Computed values

We ran r2SCAN+rVV10 with HSE06 band edges on N incorporated on the S sublattice in RbDyS₂ (space group R3̄m) and found that its zero-phonon energy for electron capture at a centre of charge 0 is 2.37 eV, its relaxation energy for electron capture in charge state 0 is 0.80 eV, its average vibrational quantum for electron capture by a centre of charge 0 is 24 meV, its lower limit of the Huang-Rhys parameter for electron capture at q = 0 is 33.5, its classical barrier height Eb for radiationless electron capture at defect charge 0 is 0.77 eV and its luminescence band maximum for radiative capture of an electron by the defect with charge 0 is 1.57 eV.

When a S self-interstitial in CsPrS₂ (space group R3̄m) is calculated with r2SCAN+rVV10 with HSE06 band edges, the zero-phonon energy for electron capture at a centre of charge +2 is 2.22 eV, the relaxation energy for electron capture in charge state +2 is 1.25 eV, the luminescence band maximum for radiative capture of an electron by the defect with charge +2 is 0.98 eV and the full width at half maximum of the emission band at 300 K for electron capture at charge +2 is 0.63 eV.

When a Sr self-interstitial in SrCu₂O₂ (space group I4₁/amd) is calculated with r2SCAN with HSE06 band edges (remark: further charges may be stable), the ZPL energy for hole capture by the +1 charge state is 2.50 eV, the Franck–Condon shift for hole capture at charge +1 is 0.22 eV, the free-to-bound emission peak (radiative hole capture, initial q = +1) is 2.29 eV and the luminescence band width at 300 K for capture of a hole by the defect with charge +1 is 0.25 eV.

When a vacancy on the O sublattice in β-Sr₂SiO₄ (space group P2₁/c) (atomic position 4e: 0.15, 0.68, 0.64) is calculated with r2SCAN with HSE06 band edges (remark: further charges may be stable), the ZPL energy for hole capture by the 0 charge state is 3.17 eV, the Franck–Condon shift for hole capture at charge 0 is 1.34 eV, the mean phonon energy ħω for hole capture at q = 0 is 66 meV, the lower limit on the Huang–Rhys factor for hole capture by a center of charge 0 is 20.3, the ΔEb (classical, nonradiative hole capture, q = 0) is 0.63 eV and the free-to-bound emission peak (radiative hole capture, initial q = 0) is 1.84 eV.

We ran HSE06 hybrid DFT on vanadium incorporated on the Si sublattice in sinoite (Si₂ON₂) and found that its zero-phonon energy for electron capture at a centre of charge 0 is 3.34 eV, its relaxation energy for electron capture in charge state 0 is 0.98 eV, its average vibrational quantum for electron capture by a centre of charge 0 is 114 meV, its lower limit of the Huang-Rhys parameter for electron capture at q = 0 is 8.6, its classical barrier height Eb for radiationless electron capture at defect charge 0 is 1.42 eV and its luminescence band maximum for radiative capture of an electron by the defect with charge 0 is 2.36 eV.

We ran r2SCAN with HSE06 band edges on Bi on the vanadium site in tetragonal scheelite BiVO₄ (remark: further charges may be stable) and found that its ZPL energy for hole capture by the -1 charge state is 1.67 eV, its Franck–Condon shift for hole capture at charge -1 is 0.73 eV, its mean phonon energy ħω for hole capture at q = -1 is 67 meV, its lower limit on the Huang–Rhys factor for hole capture by a center of charge -1 is 10.9 and its free-to-bound emission peak (radiative hole capture, initial q = -1) is 0.94 eV.

When F incorporated on the O sublattice in Bi₂O₂(SO₄) (space group C2/c) (8f site, fractional coordinates 0.25, 0.47, 0.62) is calculated with r2SCAN with HSE06 band edges, the ZPL energy for hole capture by the 0 charge state is 3.33 eV, the Franck–Condon shift for hole capture at charge 0 is 1.36 eV, the mean phonon energy ħω for hole capture at q = 0 is 42 meV, the lower limit on the Huang–Rhys factor for hole capture by a center of charge 0 is 32.6, the ΔEb (classical, nonradiative hole capture, q = 0) is 0.71 eV and the free-to-bound emission peak (radiative hole capture, initial q = 0) is 1.97 eV.

We ran r2SCAN with HSE06 band edges on a P self-interstitial in Mg₃P₂ (space group Ia3̄) (remark: further charges may be stable) and found that its zero-phonon energy for electron capture at a centre of charge +3 is 1.36 eV, its relaxation energy for electron capture in charge state +3 is 0.57 eV, its average vibrational quantum for electron capture by a centre of charge +3 is 28 meV, its lower limit of the Huang-Rhys parameter for electron capture at q = +3 is 20.6, its classical barrier height Eb for radiationless electron capture at defect charge +3 is 0.27 eV and its luminescence band maximum for radiative capture of an electron by the defect with charge +3 is 0.79 eV.

When Ho incorporated on the La sublattice in LaInS₃ (space group Pnma) is calculated with r2SCAN with HSE06 band edges, the ZPL energy for hole capture by the +1 charge state is 0.98 eV and the ΔEb (classical, nonradiative hole capture, q = +1) is 0.00 eV.

We ran r2SCAN with HSE06 band edges on Al on Si's site in Sr2ZnSi2O7 (space group P-421m) (remark: further charges may be stable) and found that its zero-phonon energy for electron capture at a centre of charge 0 is 4.22 eV, its relaxation energy for electron capture in charge state 0 is 1.36 eV, its average vibrational quantum for electron capture by a centre of charge 0 is 53 meV, its lower limit of the Huang-Rhys parameter for electron capture at q = 0 is 25.8, its classical barrier height Eb for radiationless electron capture at defect charge 0 is 1.49 eV and its luminescence band maximum for radiative capture of an electron by the defect with charge 0 is 2.86 eV.

When Sb incorporated on the Sn sublattice in kesterite-type Cu₂ZnSnS₄ is calculated with r2SCAN with HSE06 band edges, the ZPL energy for hole capture by the 0 charge state is 0.67 eV, the Franck–Condon shift for hole capture at charge 0 is 0.14 eV, the mean phonon energy ħω for hole capture at q = 0 is 29 meV, the lower limit on the Huang–Rhys factor for hole capture by a center of charge 0 is 4.7, the ΔEb (classical, nonradiative hole capture, q = 0) is 0.52 eV and the free-to-bound emission peak (radiative hole capture, initial q = 0) is 0.53 eV.

When interstitial S in AgCu2AsS4 (space group I-42m) is calculated with r2SCAN with HSE06 band edges, the zero-phonon energy for electron capture at a centre of charge +1 is 0.63 eV, the relaxation energy for electron capture in charge state +1 is 0.11 eV, the average vibrational quantum for electron capture by a centre of charge +1 is 28 meV, the lower limit of the Huang-Rhys parameter for electron capture at q = +1 is 4.1, the classical barrier height Eb for radiationless electron capture at defect charge +1 is 0.60 eV and the luminescence band maximum for radiative capture of an electron by the defect with charge +1 is 0.52 eV.

When interstitial O in Ba2SrO3 (space group Immm) is calculated with r2SCAN with HSE06 band edges (remark: further charges may be stable), the ZPL energy for hole capture by the -2 charge state is 1.88 eV, the Franck–Condon shift for hole capture at charge -2 is 1.14 eV, the ΔEb (classical, nonradiative hole capture, q = -2) is 0.12 eV and the free-to-bound emission peak (radiative hole capture, initial q = -2) is 0.75 eV.

We ran r2SCAN+rVV10 with HSE06 band edges on a vacancy on the H sublattice in C₁₀H₁₀Na₂O₈S₂ (space group P2₁/c) (atomic position 4e: 0.32, 0.24, 0.87) and found that its ZPL energy for hole capture by the -1 charge state is 3.34 eV, its Franck–Condon shift for hole capture at charge -1 is 0.88 eV, its mean phonon energy ħω for hole capture at q = -1 is 105 meV, its ΔEb (classical, nonradiative hole capture, q = -1) is 1.72 eV, its free-to-bound emission peak (radiative hole capture, initial q = -1) is 2.46 eV and its luminescence band width at 300 K for capture of a hole by the defect with charge -1 is 0.73 eV.

When N on O's site in PtP2O6 (space group Pmna) (site 4g at 0.25 0.35 0.25) is calculated with r2SCAN with HSE06 band edges (remark: further charges may be stable), the zero-phonon energy for electron capture at a centre of charge 0 is 3.04 eV, the relaxation energy for electron capture in charge state 0 is 0.62 eV, the average vibrational quantum for electron capture by a centre of charge 0 is 115 meV, the lower limit of the Huang-Rhys parameter for electron capture at q = 0 is 5.4, the classical barrier height Eb for radiationless electron capture at defect charge 0 is 2.35 eV and the luminescence band maximum for radiative capture of an electron by the defect with charge 0 is 2.42 eV.

We ran HSE06 hybrid DFT on Cl on O's site in corundum-type Mg4Ta2O9 (space group P-3c1) (site 12g at 0.03 0.35 0.92) and found that its ZPL energy for hole capture by the 0 charge state is 5.00 eV, its Franck–Condon shift for hole capture at charge 0 is 1.18 eV, its mean phonon energy ħω for hole capture at q = 0 is 73 meV, its lower limit on the Huang–Rhys factor for hole capture by a center of charge 0 is 16.2, its ΔEb (classical, nonradiative hole capture, q = 0) is 3.07 eV and its free-to-bound emission peak (radiative hole capture, initial q = 0) is 3.81 eV.

When a Nb self-interstitial in zeta-Nb₂O₅ is calculated with HSE06 hybrid DFT (remark: further charges may be stable), the ZPL energy for hole capture by the +4 charge state is 3.11 eV, the Franck–Condon shift for hole capture at charge +4 is 1.11 eV, the mean phonon energy ħω for hole capture at q = +4 is 68 meV, the lower limit on the Huang–Rhys factor for hole capture by a center of charge +4 is 16.4, the ΔEb (classical, nonradiative hole capture, q = +4) is 0.90 eV and the free-to-bound emission peak (radiative hole capture, initial q = +4) is 2.00 eV.

When Ni incorporated on the Mg sublattice in SrCaMgSbAs (space group Cmc2₁) is calculated with r2SCAN+rVV10 with HSE06 band edges, the ZPL energy for hole capture by the -1 charge state is 0.81 eV, the Franck–Condon shift for hole capture at charge -1 is 0.16 eV, the free-to-bound emission peak (radiative hole capture, initial q = -1) is 0.65 eV and the luminescence band width at 300 K for capture of a hole by the defect with charge -1 is 0.22 eV.

When Cl incorporated on the O sublattice in C₁₉H₂₀O (space group Cmc2₁) is calculated with r2SCAN+rVV10 with HSE06 band edges, the zero-phonon energy for electron capture at a centre of charge +1 is 3.69 eV, the relaxation energy for electron capture in charge state +1 is 0.42 eV, the average vibrational quantum for electron capture by a centre of charge +1 is 69 meV, the luminescence band maximum for radiative capture of an electron by the defect with charge +1 is 3.27 eV and the full width at half maximum of the emission band at 300 K for electron capture at charge +1 is 0.43 eV.

We ran r2SCAN with HSE06 band edges on F on O's site in α-ZnP2O6 (space group C2/c) (site 8f at 0.15 0.26 0.19) and found that its ZPL energy for hole capture by the -1 charge state is 4.35 eV, its Franck–Condon shift for hole capture at charge -1 is 1.96 eV, its mean phonon energy ħω for hole capture at q = -1 is 62 meV, its lower limit on the Huang–Rhys factor for hole capture by a center of charge -1 is 31.9, its ΔEb (classical, nonradiative hole capture, q = -1) is 0.72 eV and its free-to-bound emission peak (radiative hole capture, initial q = -1) is 2.38 eV.

We ran r2SCAN+rVV10 with HSE06 band edges on a Sb self-interstitial in SrZn₂Sb₂ (space group P3̄m1) (remark: further charges may be stable) and found that its zero-phonon energy for electron capture at a centre of charge +1 is 0.21 eV and its relaxation energy for electron capture in charge state +1 is 0.35 eV.

We ran r2SCAN with HSE06 band edges on F incorporated on the Te sublattice in ZnBe₃Te₄ (space group P4̄3m) and found that its zero-phonon energy for electron capture at a centre of charge 0 is 1.71 eV, its relaxation energy for electron capture in charge state 0 is 1.36 eV, its average vibrational quantum for electron capture by a centre of charge 0 is 16 meV, its lower limit of the Huang-Rhys parameter for electron capture at q = 0 is 85.8 and its classical barrier height Eb for radiationless electron capture at defect charge 0 is 0.02 eV.

When Ga incorporated on the Ge sublattice in Sr₃Al₃Ge₂SbO₁₄ (space group P321) is calculated with r2SCAN with HSE06 band edges (remark: further charges may be stable), the zero-phonon energy for electron capture at a centre of charge 0 is 4.15 eV, the relaxation energy for electron capture in charge state 0 is 1.27 eV, the average vibrational quantum for electron capture by a centre of charge 0 is 50 meV, the lower limit of the Huang-Rhys parameter for electron capture at q = 0 is 25.6 and the luminescence band maximum for radiative capture of an electron by the defect with charge 0 is 2.88 eV.

When an O self-interstitial in Hf₃ZrO₈ (space group P1̄) is calculated with r2SCAN with HSE06 band edges, the zero-phonon energy for electron capture at a centre of charge 0 is 2.96 eV and the classical barrier height Eb for radiationless electron capture at defect charge 0 is 0.00 eV.